Simulation summary

1. Ca2YRh (space group Amm2): r2SCAN+rVV10 unit cell volume 248.8 Å³, number of atoms in the cell 8
2. LaNi3Si (space group P4mm): MACE-MPA-0 (machine-learned potential) unit cell volume 79.97 Å³, number of atoms in the cell 5
3. Zr7VNi8As8 (space group Pm): DFT (r2SCAN) cell volume V 362.6 Å³, number of formula units Z 1
4. BaCdGa4O8 (space group P-31m): HSEsol volume of the conventional unit cell 183.1 Å³, number of formula units Z 1
5. NbRu2Cu (space group P4/mmm): DFT-PBEsol unit cell volume 55.10 Å³, number of formula units Z 1
6. RbLiY2Te4 (space group R-3m): DFT (r2SCAN) unit cell volume (hexagonal axes) 796.8 Å³, number of atoms in the cell 24
7. Zr3GeO (space group Cmcm): DFT-PBEsol volume of the unit cell (Z = 4) 327.2 Å³
8. FeNbO2F4 (space group P-3): r2SCAN+U+rVV10 unit cell volume 313.9 Å³, number of formula units Z 3
9. NdPdPb2 (space group Cmcm): DFT-PBEsol cell volume V (Z = 4) 422.9 Å³, volume per atom 26.43 Å³
10. Pb15OsTe24 (space group P1): r2SCAN+rVV10 unit cell volume (Z = 1) 1343 Å³
11. SbNiF6 (space group R-3): TM unit cell volume (hexagonal axes) 309.5 Å³, number of atoms in the cell 24
12. Ca4Se3Cl2 (space group R-3m): r2SCAN+rVV10 unit-cell volume (hexagonal axes, 27 atoms) 707.4 Å³
13. ZnBe2WN4 (space group Pc): DFT (r2SCAN) volume of the conventional unit cell 158.2 Å³, number of atoms in the cell 16
14. CuSiAsS (space group R3m): DFT (r2SCAN) volume of the unit cell (hexagonal axes, 12 atoms) 228.2 Å³
15. Cs2Li2HfSe4 (space group C222): r2SCAN+rVV10 unit cell volume 558.2 Å³, number of atoms in the cell 18, volume per atom 31.01 Å³
16. In2Ge2S7 (space group Fd-3m): DFT (r2SCAN) volume of the conventional unit cell (88 atoms) 1805 Å³, volume per atom 20.51 Å³
17. CeLi2Au3 (space group P4/mmm): DFT-PBEsol volume of the unit cell 102.4 Å³, number of atoms in the cell 6
18. Ni(AsF6)2 (space group P-1): r2SCAN+U+rVV10 unit cell volume 173.4 Å³, number of formula units Z 1
19. Rb2NaLuF6 (space group Fm-3m): hybrid DFT (HSE06) unit-cell volume 696.0 Å³, number of atoms in the cell 40, volume per atom 17.40 Å³
20. Sr6Fe2O9 (space group Cmmm): r2SCAN+U cell volume 510.3 Å³, number of formula units Z 2
21. ZrSnSi2O8 (space group Cm): SevenNet-l3i5 (machine-learned potential) unit-cell volume (Z = 2) 558.8 Å³, volume per atom 23.28 Å³
22. Si4Ge2SnC (space group Cm): DFT-PBEsol cell volume V (16 atoms) 315.4 Å³
23. CaSr3 (space group Pm-3m): PW91 volume of the conventional unit cell (4 atoms) 188.2 Å³
24. AgYAl4 (space group Immm): DFT-PBEsol cell volume V (12 atoms) 227.0 Å³
25. Mg3Zn (space group P6_3/mmc): DFT (r2SCAN) volume of the unit cell 156.7 Å³, number of formula units Z 2
26. SrNiO2 (space group Pmmn): r2SCAN+U unit-cell volume 105.2 Å³, number of atoms in the cell 8
27. AlB7N8 (space group Imm2): PET-OMat-S+D3(BJ) (machine-learned potential) cell volume V (Z = 2) 298.0 Å³
28. SiO2 (space group C2): DFT (LDA) conventional cell volume 408.8 Å³, number of atoms in the cell 24
29. PbFCl-type LaSeF: DFT-PBEsol cell volume (6 atoms) 119.4 Å³, volume per atom 19.91 Å³
30. Ge2Bi5 (space group Pmna): r2SCAN+rVV10 unit cell volume (56 atoms) 1833 Å³
31. Ba2NH (space group R3m): DFT (LDA) volume of the unit cell (hexagonal axes, Z = 3) 264.4 Å³
32. V4MnRu (space group P4/mmm): DFT (r2SCAN) conventional cell volume 76.33 Å³, number of atoms in the cell 6